crystal	symmetry	case	method	remark	result
baghdadite (Ca$_3$ZrSi$_2$O$_9$)	-	point defect F$_{O}$, crystallographic site 4e, x/a = 0.34, y/b = 0.61, z/c = 0.02	r2SCAN with HSE06 band edges	-	zero-phonon line energy E$_{ZPL}$ for capture of a hole by the defect with charge 0 5.31 eV; relaxation energy for hole capture in charge state 0 1.22 eV; average phonon energy ⟨ħω⟩ for hole trapping at a defect of charge 0 71 meV; lower bound on the HR factor for hole capture at charge 0 17.2; classical hole capture barrier from the configuration coordinate diagram (initial charge 0) 3.43 eV; emission peak energy for radiative hole capture in charge state 0 4.09 eV
Y$_2$Mo$_3$O$_{12}$ (yttrium molybdate)	Pba2	point defect Mg$_{Y}$, Wyckoff 4c, x = 0.19, y = 0.5, z = 0.47	r2SCAN with HSE06 band edges	-	ZPL energy for electron capture by the 0 charge state 3.59 eV; structural relaxation energy after a defect of charge 0 captures an electron 1.13 eV; mean phonon energy ħω for electron capture at q = 0 81 meV; Huang–Rhys factor S (lower bound, electron capture, q = 0) 13.9; classical energy barrier to non-radiative electron capture by the defect in charge state 0 1.33 eV; PL band maximum ħω_max for radiative capture of a CBM electron in charge state 0 2.46 eV
Pb$_6$B$_{10}$O$_{21}$	P$\bar{1}$	point defect Si$_{B}$, Wyckoff position 2i (0.44, 0.57, 0.8)	r2SCAN with HSE06 band edges	-	zero-phonon line energy E$_{ZPL}$ for capture of a hole by the defect with charge 0 3.31 eV; relaxation energy for hole capture in charge state 0 1.11 eV; average phonon energy ⟨ħω⟩ for hole trapping at a defect of charge 0 43 meV; classical hole capture barrier from the configuration coordinate diagram (initial charge 0) 1.08 eV; emission peak energy for radiative hole capture in charge state 0 2.19 eV; emission linewidth at 300 K for hole capture by the 0 charge state 0.62 eV
Ba$_2$ZnMoO$_6$	Fm$\bar{3}$m	point defect N$_{O}$	r2SCAN with HSE06 band edges	-	ZPL energy for electron capture by the 0 charge state 2.18 eV; structural relaxation energy after a defect of charge 0 captures an electron 1.33 eV; mean phonon energy ħω for electron capture at q = 0 54 meV; Huang–Rhys factor S (lower bound, electron capture, q = 0) 24.9; classical energy barrier to non-radiative electron capture by the defect in charge state 0 0.13 eV; PL band maximum ħω_max for radiative capture of a CBM electron in charge state 0 0.84 eV
monoclinic Ba2Y2O5	C2/m, No. 12	Mn substitutional on Y	r2SCAN with HSE06 band edges	further charges may be stable	zero-phonon line energy E$_{ZPL}$ for capture of a hole by the defect with charge -1 2.44 eV; relaxation energy for hole capture in charge state -1 1.31 eV; average phonon energy ⟨ħω⟩ for hole trapping at a defect of charge -1 45 meV; lower bound on the HR factor for hole capture at charge -1 29.1; classical hole capture barrier from the configuration coordinate diagram (initial charge -1) 0.24 eV; emission peak energy for radiative hole capture in charge state -1 1.13 eV
Cu2Ga2SeS3	C2	interstitial H	r2SCAN with HSE06 band edges	further charges may be stable	zero-phonon line energy E$_{ZPL}$ for capture of a hole by the defect with charge -1 1.07 eV; relaxation energy for hole capture in charge state -1 0.39 eV; classical hole capture barrier from the configuration coordinate diagram (initial charge -1) 0.29 eV; emission peak energy for radiative hole capture in charge state -1 0.67 eV
triclinic DyPSe3S	P-1, No. 2	H in an interstitial position	r2SCAN+rVV10 with HSE06 band edges	further charges may be stable	zero-phonon line energy E$_{ZPL}$ for capture of a hole by the defect with charge -1 1.48 eV; relaxation energy for hole capture in charge state -1 0.64 eV; emission peak energy for radiative hole capture in charge state -1 0.84 eV; emission linewidth at 300 K for hole capture by the -1 charge state 0.44 eV
CaZr2TeO8	Cmmm	N on O's site, site 4j at 0 0.28 0.5	r2SCAN with HSE06 band edges	-	zero-phonon line energy E$_{ZPL}$ for capture of a hole by the defect with charge -1 2.37 eV; relaxation energy for hole capture in charge state -1 1.21 eV; average phonon energy ⟨ħω⟩ for hole trapping at a defect of charge -1 50 meV; lower bound on the HR factor for hole capture at charge -1 24.4; classical hole capture barrier from the configuration coordinate diagram (initial charge -1) 0.28 eV; emission peak energy for radiative hole capture in charge state -1 1.16 eV
BaAl(BO$_3$)F$_2$ (BABF)	P$\bar{6}$2c	point defect Eu$_{Ba}$	r2SCAN with HSE06 band edges	further charges may be stable	ZPL energy for electron capture by the +1 charge state 5.48 eV; structural relaxation energy after a defect of charge +1 captures an electron 1.07 eV; mean phonon energy ħω for electron capture at q = +1 58 meV; Huang–Rhys factor S (lower bound, electron capture, q = +1) 18.4; classical energy barrier to non-radiative electron capture by the defect in charge state +1 4.52 eV; PL band maximum ħω_max for radiative capture of a CBM electron in charge state +1 4.41 eV
α-strontium cyanamide	Pnma	point defect N$_{i}$	r2SCAN with HSE06 band edges	-	zero-phonon line energy E$_{ZPL}$ for capture of a hole by the defect with charge -1 2.66 eV; relaxation energy for hole capture in charge state -1 1.91 eV
PdGeS3	C2/m	S on Ge's site	r2SCAN+rVV10 with HSE06 band edges	further charges may be stable	ZPL energy for electron capture by the +1 charge state 1.23 eV; structural relaxation energy after a defect of charge +1 captures an electron 0.20 eV; mean phonon energy ħω for electron capture at q = +1 24 meV; Huang–Rhys factor S (lower bound, electron capture, q = +1) 8.5; classical energy barrier to non-radiative electron capture by the defect in charge state +1 1.32 eV; PL band maximum ħω_max for radiative capture of a CBM electron in charge state +1 1.03 eV
δ-bismuth triborate	-	point defect Bi$_{i}$	r2SCAN with HSE06 band edges	-	zero-phonon line energy E$_{ZPL}$ for capture of a hole by the defect with charge +1 2.80 eV; relaxation energy for hole capture in charge state +1 0.77 eV; average phonon energy ⟨ħω⟩ for hole trapping at a defect of charge +1 75 meV; classical hole capture barrier from the configuration coordinate diagram (initial charge +1) 1.34 eV; emission peak energy for radiative hole capture in charge state +1 2.03 eV; emission linewidth at 300 K for hole capture by the +1 charge state 0.60 eV